PET-OMAD-S (machine-learned potential) gives TaIrSi (space group F-43m, #216) a formation energy of -0.7 eV/atom.